{"formula": "yttrium nickel gallium germanide Y₂Ni₃GaGe₄", "sg": "P4̄m2", "xc": "r2SCAN meta-GGA", "per-atom electron population of the occupied Y(4d) states": 2.2, "occupied Y 4d band center relative to the Fermi level [eV]": -3.00, "per-atom electron population of the occupied Ni(3d) states": 8.9, "occupied Ni 3d band center relative to the Fermi level [eV]": -2.25, "per-atom electron population of the occupied Ga(4s) states": 1.0, "occupied Ga 4s band center relative to the Fermi level [eV]": -8.07}
{"formula": "Sr₃Co₂O₄Cl₂", "sg": "I4/mmm", "xc": "r2SCAN+U", "per-atom electron population of the occupied Co(3d) states": 7.2, "barycentre of the filled part of the Co 3d band referenced to the valence band edge Ev [eV]": -3.36, "per-atom electron population of the occupied O(2p) states": 5.3, "barycentre of the filled part of the O 2p band referenced to the valence band edge Ev [eV]": -2.66, "per-atom electron population of the occupied Cl(3p) states": 5.7, "barycentre of the filled part of the Cl 3p band referenced to the valence band edge Ev [eV]": -3.78}
{"formula": "NbRhCu intermetallic", "sg": "I4mm", "xc": "r2SCAN meta-GGA", "per-atom electron population of the occupied Nb(4d) states": 4.2, "occupied Nb 4d band center relative to the Fermi level [eV]": -2.97, "per-atom electron population of the occupied Rh(4d) states": 8.3, "occupied Rh 4d band center relative to the Fermi level [eV]": -3.12, "per-atom electron population of the occupied Cu(3d) states": 9.6, "occupied Cu 3d band center relative to the Fermi level [eV]": -3.46}
{"formula": "chromium potassium sulfate", "sg": "P3̄", "xc": "r2SCAN+U", "per-atom electron population of the occupied O(2p) states": 4.9, "barycentre of the filled part of the O 2p band referenced to the valence band edge Ev [eV]": -3.44}
{"formula": "BaAg6In4", "sg": "P-6", "xc": "r2SCAN meta-GGA", "per-atom electron population of the occupied Ba(5p) states": 6.0, "occupied Ba 5p band center relative to the Fermi level [eV]": -13.83, "per-atom electron population of the occupied Ag(4d) states": 9.8, "occupied Ag 4d band center relative to the Fermi level [eV]": -5.05, "per-atom electron population of the occupied In(5s) states": 1.4, "occupied In 5s band center relative to the Fermi level [eV]": -5.44}
{"formula": "Sc4PdCuGa2", "sg": "R-3m", "xc": "r2SCAN meta-GGA", "per-atom electron population of the occupied Sc(3d) states": 1.8, "occupied Sc 3d band center relative to the Fermi level [eV]": -1.99, "per-atom electron population of the occupied Pd(4d) states": 9.3, "occupied Pd 4d band center relative to the Fermi level [eV]": -3.53, "per-atom electron population of the occupied Cu(3d) states": 9.7, "occupied Cu 3d band center relative to the Fermi level [eV]": -3.12}
{"formula": "Mg5CdS6", "sg": "C2/m", "xc": "r2SCAN meta-GGA", "per-atom electron population of the occupied Cd(4d) states": 10, "barycentre of the filled part of the Cd 4d band referenced to the valence band edge Ev [eV]": -7.74, "per-atom electron population of the occupied S(3p) states": 5.4, "barycentre of the filled part of the S 3p band referenced to the valence band edge Ev [eV]": -2.18}
{"formula": "C₁₀H₄S₄", "sg": "C222₁", "xc": "r2SCAN+rVV10", "per-atom electron population of the occupied C(2p) states": 3.1, "per-atom electron population of the occupied H(1s) states": 0.7, "barycentre of the filled part of the H 1s band referenced to the valence band edge Ev [eV]": -6.79, "per-atom electron population of the occupied S(3p) states": 3.9, "barycentre of the filled part of the S 3p band referenced to the valence band edge Ev [eV]": -4.25}